First-principles data

Y2NiFeO6 in P21/c
functional: r2SCAN+U
Y 4d electron count per atom (filled states): 1.2
occupied Y 4d band centre relative to E$_F$: -3.77 eV
Ni 3d electron count per atom (filled states): 8.1
occupied Ni 3d band centre relative to E$_F$: -3.67 eV
Fe 3d electron count per atom (filled states): 5.6
occupied Fe 3d band centre relative to E$_F$: -6.40 eV

Mg$_2$Ir$_5$SiB$_2$ (110) in P4/mbm
functional: DFT-r2SCAN
H$_2$O adsorption energy (r2SCAN): -1.02 eV
NH$_3$ adsorption energy (r2SCAN): -1.01 eV
r2SCAN adsorption energy difference (H$_2$O minus NH$_3$): -0.007 eV

SrCo$_2$Rh$_3$ in P6/mmm, double counting: fixed, bands: pbesol, kelvin: 600
functional: PBEsol+DMFT at 600 K with a fixed double counting
minimum of the magnetic-ion character at the VBM and at the CBM (DMFT, 0 if gapless or if the gap is set by a wide band): 0.00 %

K4Tb3TmSe8 in R-3m
functional: r2SCAN+rVV10
hole effective mass in the ab plane: 0.49 m_0
hole effective mass along the c axis: 2.9 m_0

KLiSe in P-6m2
functional: DFT-PBEsol
elastic stiffness c13: 7.76 GPa
elastic stiffness c33: 40.54 GPa
elastic stiffness c44: 11.12 GPa
ν$_{VRH}$: 0.233
longitudinal wave velocity of the polycrystalline aggregate: 4.089 km/s
polycrystalline transverse sound velocity: 2.414 km/s

CsYGeI$_6$ in P312
functional: r2SCAN+rVV10
Cs 5p electron count per atom (filled states): 6.0
Cs 5p-band center vs. VBM (occupied states): -7.61 eV
Y 4d electron count per atom (filled states): 1.8
Ge 4s electron count per atom (filled states): 2.0
Ge 4s-band center vs. VBM (occupied states): -6.05 eV
Ge 4p electron count per atom (filled states): 1.8

Sc2Ru2Ga in P4/mbm
functional: DFT-r2SCAN
Sc 3d electron count per atom (filled states): 1.7
occupied Sc 3d band centre relative to E$_F$: -2.42 eV
Ru 4d electron count per atom (filled states): 7.6
occupied Ru 4d band centre relative to E$_F$: -2.30 eV
Ga 4s electron count per atom (filled states): 1.2
occupied Ga 4s band centre relative to E$_F$: -7.20 eV

cubic YOF in F-43m
functional: DFT-r2SCAN
remark: signs depend on the cell's orientation
e$_{14}$: -0.83 C/m2